Computed values

DFT-r2SCAN predicts that EuAl2CmO6 (Imm2) has a hull distance of 8 meV/atom, a cohesive energy (E_coh) of 6.39 eV per atom, a N(EF) of 0.27 per eV per atom, a bare Sommerfeld coefficient of 0.77 ×10⁻⁴ k_B/K per atom, a calculated density of 8.71 g/cm³ and a net magnetic moment of 13 μB per formula unit.
DFT-r2SCAN predicts that YHfRh2 (P4/mmm) has a hull distance of 4 meV/atom, a cohesive energy (E_coh) of 6.25 eV per atom, a N(EF) of 0.65 per eV per atom, a bare Sommerfeld coefficient of 6.16 mJ/(mol K²), a calculated density of 10.54 g/cm³ and a ΔEf with SOC of -0.908 eV per atom.
DFT-PBEsol predicts that Ir3S8 (R-3) has a lowest Γ-point phonon frequency excluding acoustic modes (imaginary reported as negative) of 91.86 cm⁻¹, a mean linear expansion coefficient α at room temperature of 5.475 ppm/K, a Grüneisen parameter at room temperature of 0.894, a Cp at room temperature of 239.0 J/(mol K) and a 298.15 K entropy of 260.6 J/(mol K).
DFT-r2SCAN gives Nb2Fe3Rh (P6_3/mmc) a hull distance of 59 meV/atom, a cohesive energy (E_coh) of 5.51 eV per atom, a N(EF) of 1.01 per eV per atom, a bare Sommerfeld coefficient of 14.22 mJ/(mol K²) and a calculated density of 8.90 g/cm³.
PBEsol+DMFT gives BaPbRhGe2 (I4mm) a γ of 4.310 mJ/(mol K²).
r2SCAN, harmonic, at constant volume predicts that B3 BeS has an isochoric heat capacity at 298 K from r2SCAN harmonic lattice dynamics of 36.0 J/(mol K). As measured, BeS (F-43m) has a heat capacity of 34 J/(mol K) (298 K).
r2SCAN+U gives CrRhSnO6 (P42nm) a hull distance of 67 meV/atom, a N(EF) of 0.06 per eV per atom, a bare Sommerfeld coefficient of 1.17 mJ/(mol K²), a calculated density of 6.36 g/cm³ and a ΔEf with SOC of -1.633 eV per atom.
PBEsol+DMFT predicts that CaMgNb2B8 (Immm) has a γ of 7.36 mJ/(mol K²).
PBEsol+DMFT predicts that RhCoHgGa (F-43m) has a γ of 10.228 mJ/(mol K²).
DFT-r2SCAN predicts that Ta2Co21B6 (Fm-3m) has a hull distance of 10 meV/atom, a cohesive energy (E_coh) of 5.46 eV per atom, a N(EF) of 0.72 per eV per atom, a bare Sommerfeld coefficient of 49.3 mJ/(mol K²), a calculated density of 9.69 g/cm³ and a ΔEf with SOC of -0.204 eV per atom.
PBEsol+DMFT predicts that Ni4N (Pm-3m) (-2.4% biaxial strain in the (001) plane) has a γ of 27.105 mJ/(mol K²).
DFT-r2SCAN gives Ca2Pd4AuSn3 (P-4m2) a hull distance of 63 meV/atom, a cohesive energy (E_coh) of 4.03 eV per atom, a N(EF) of 0.48 per eV per atom, a bare Sommerfeld coefficient of 11.2 mJ/(mol K²), a calculated density of 8.19 g/cm³ and a ΔEf with SOC of -0.652 eV per atom.
DFT-r2SCAN predicts that Sr2ZnGa3Ge4 (P-4m2) has a hull distance of 61 meV/atom, a cohesive energy (E_coh) of 3.27 eV per atom, a N(EF) of 0.21 per eV per atom, a bare Sommerfeld coefficient of 4.9 mJ/(mol K²) and a calculated density of 5.74 g/cm³.
DFT-r2SCAN gives Ba2ScSnO6 (Fm-3m) a hull distance of 24 meV/atom, a cohesive energy (E_coh) of 5.63 eV per atom, a N(EF) of 0.53 per eV per atom, a bare Sommerfeld coefficient of 12.6 mJ/(mol K²), a calculated density of 6.17 g/cm³ and a ΔEf with SOC of -2.782 eV per atom.
DFT-r2SCAN predicts that Tl2CdRuO6 (R3) has a hull distance of 46 meV/atom, a cohesive energy (E_coh) of 3.84 eV per atom, a N(EF) of 0.09 per eV per atom, a bare Sommerfeld coefficient of 2.1 mJ/(mol K²), a calculated density of 9.10 g/cm³ and a ΔEf with SOC of -0.957 eV per atom.
PBEsol+DMFT predicts that TiAgIn(001) surface (C2/m) (9.6 Å film) (remark: doubtful: a label or description may not fit the structure that was computed) has a γ of 20.688 mJ/(mol K²).
DFT-r2SCAN predicts that Zr9Cu2P4 (P4/mbm) has a hull distance of 0.0 meV/atom, a cohesive energy (E_coh) of 5.85 eV per atom, a N(EF) of 0.80 per eV per atom, a bare Sommerfeld coefficient of 28.2 mJ/(mol K²) and a calculated density of 6.57 g/cm³.
DFT-r2SCAN predicts that Ti4Pt4Si3Ge (P-43m) has a mean linear expansion coefficient α at room temperature of 6.436 ppm/K, a Grüneisen parameter at room temperature of 1.568, a Cp at room temperature of 271.2 J/(mol K) and a 298.15 K entropy of 324.0 J/(mol K).
DFT-r2SCAN predicts that Zr4RhPd (P4/mmm) has a hull distance of 3 meV/atom, a cohesive energy (E_coh) of 5.92 eV per atom, a N(EF) of 0.76 per eV per atom, a bare Sommerfeld coefficient of 10.74 mJ/(mol K²) and a calculated density of 8.08 g/cm³.
DFT-r2SCAN predicts that ordered Ba0.5Sr0.5Pd (Amm2) has a hull distance of 12 meV/atom, a cohesive energy (E_coh) of 3.59 eV per atom, a N(EF) of 0.14 per eV per atom, a bare Sommerfeld coefficient of 0.64 mJ/(mol K²) and a calculated density of 6.29 g/cm³.
r2SCAN+rVV10 gives Ni2MnTe6 (C2/m) a hull distance of 37 meV/atom, a cohesive energy (E_coh) of 3.41 eV per atom, a N(EF) of 0.51 per eV per atom, a bare Sommerfeld coefficient of 10.80 mJ/(mol K²), a calculated density of 6.97 g/cm³ and a ΔEf with SOC of -0.266 eV per atom.
DFT-r2SCAN gives spinel Lu2MgS4 a vibrational entropy S_vib at T = 50 K of 23.1 J/(mol K), a vibrational entropy S_vib at T = 100 K of 67.9 J/(mol K), a vibrational entropy S_vib at T = 200 K of 151.2 J/(mol K), a vibrational entropy S_vib at T = 298 K of 212.1 J/(mol K), a vibrational entropy S_vib at T = 600 K of 328.3 J/(mol K) and a vibrational entropy S_vib at T = 1000 K of 415.8 J/(mol K).
DFT-r2SCAN predicts that Mn3Pd4Sn (I4/mmm) has a hull distance of 33 meV/atom, a cohesive energy (E_coh) of 4.17 eV per atom, a N(EF) of 0.31 per eV per atom, a bare Sommerfeld coefficient of 5.92 mJ/(mol K²), a calculated density of 9.46 g/cm³ and a ΔEf with SOC of -0.499 eV per atom.
r2SCAN+rVV10 gives Ba2BiSnS5 (Cmc2_1) a hull distance of 32 meV/atom, a cohesive energy (E_coh) of 4.27 eV per atom, a N(EF) of 0.17 per eV per atom, a bare Sommerfeld coefficient of 3.51 mJ/(mol K²), a calculated density of 5.10 g/cm³ and a ΔEf with SOC of -1.361 eV per atom.